r2SCAN+rVV10 gives orthorhombic BaGdCuSe$_{2}$S (space group Cmcm) a closest Cu–S contact distance of 2.41 Å, a closest Cu–Se contact distance of 2.46 Å, a closest Gd–S contact distance of 2.74 Å and a closest Ba–S contact distance of 3.16 Å.
SevenNet-0+D3(BJ) (machine-learned potential) gives YScCu2O2Te2 (space group P4mm) a wavenumber of the lowest-lying optical phonon at the Brillouin zone centre (negative if imaginary) of 55.56 cm-1.
r2SCAN gives tetragonal V$_{3}$Mn$_{2}$Ru (space group P4/mmm) a CIE 1976 lightness of 78, an a* of 2, a CIELAB b* (+ yellow, − blue) of 2 and a C*$_{ab}$ of 3.
r2SCAN shifted to the HSE06 gap + SOC predicts that orthorhombic ZnUO$_{4}$ (space group Cmmm) has a threshold energy for direct absorption of 1 per micrometer of 3.58 eV, a calculated blueshift of the absorption onset from the bandgap of 0.15 eV, a threshold energy for direct absorption of 10 per micrometer of 3.86 eV, an α at 589 nm (direct transitions only) of 0.00 per μm and a limiting efficiency of a 0.5-micrometre-thick solar cell based on the direct absorption spectrum of 1.0 %.
r2SCAN+rVV10 predicts that triclinic (NH$_{4}$)$_{2}$Nd$_{2}$(CO$_{3}$)(C$_{2}$O$_{4}$)$_{3}$·2H$_{2}$O (space group P$\bar{1}$) has a stiffness coefficient c$_{45}$ of -4.3 GPa, a stiffness coefficient c$_{46}$ of -9.5 GPa and a stiffness coefficient c$_{56}$ of 5.9 GPa.
r2SCAN gives orthorhombic Ru$_{2}$Rh$_{3}$Pt$_{3}$ (space group Immm) a spectral reflectance R(λ) at 450 nm of 75 %, a spectral reflectance R(λ) at 550 nm of 78 %, a spectral reflectance R(λ) at 633 nm of 79 % and a spectral reflectance R(λ) at 650 nm of 80 %.
PBEsol gives rhombohedral MoB$_{3}$ (space group R$\bar{3}$m) a ΔE$_{f}$ of -0.34 eV per atom.
r2SCAN predicts that monoclinic Ga$_{4}$AlInN$_{4}$SbP (space group Cm) (remark: doubtful: the cell and its end members may not have kept one structure) has a mixing energy relative to Ga$_{4}$Al$_{2}$N$_{4}$SbP and Ga$_{4}$In$_{2}$N$_{4}$SbP in the Cm structure of 55.87 meV per atom.
r2SCAN + SOC predicts that tetragonal Ag$_{2}$ZnSnS$_{4}$ (space group I$\bar{4}$2m) (remark: The undoped crystal's own electrons and holes change the coefficient by 10 μV/K or more up to 10¹⁸ per cm³ at 600 K and up to 10¹⁹ at 900 K, and the second set's often at heavier doping and lower temperature too. Those values, of which some even have their sign reversed, hang on the gap, and on giving electrons and holes the same relaxation time. r2SCAN usually makes a gap too narrow. HSE06 gives these bands a gap of 1.34 eV) has an intrinsic σ/τ along the a axis at 600 K of 0.0095 ×10¹⁸ per Ω m s, an intrinsic σ/τ along the a axis at 900 K of 0.15 ×10¹⁸ per Ω m s, an undoped conductivity σ along lattice vector c divided by scattering time τ at 600 K of 0.0070 ×10¹⁸ per Ω m s and an undoped conductivity σ along lattice vector c divided by scattering time τ at 900 K of 0.11 ×10¹⁸ per Ω m s.
r2SCAN gives palmierite-type Ba$_{3}$Nb$_{2}$O$_{8}$ a bulk modulus K of 74 GPa.
r2SCAN + SOC gives YFeCo3B (space group P6/mmm) a μ$_{orb}$ of Co (spins ∥ c) of 0.070 μ_B and an orbital contribution to the Co magnetic moment with spins oriented along the a axis of 0.064 μ_B.
PBEsol predicts that Ti2Pt2InSb (space group I-42d) (remark: doubtful) has an electron effective mass m* of 0.69 m_0.
r2SCAN and r2SCAN+rVV10 predicts that orthorhombic RbCu$_{2}$TaSe$_{4}$ (space group Ama2) has a highest longitudinal-optic (LO) polar mode frequency of 297 cm-1.
HSE06 predicts that a Pt vacancy in cubic Li$_{2}$PtH$_{6}$ (space group Fm$\bar{3}$m) has a trap level E$_{t}$ − E$_{v}$ (2+/0) of 3.55 eV and a trap depth E$_{c}$ − E$_{t}$ (2+/0) of 0.35 eV.
vdW-DF-cx gives rhombohedral MgCdZn$_{3}$Te$_{5}$ (space group R3m) a harmonic mean of the directional hole effective masses of 0.255 m_0.
r2SCAN predicts that monoclinic NaLiPtO$_{3}$ (space group P2$_{1}$/m) has a volume per atom of 11.1 Å^3/atom.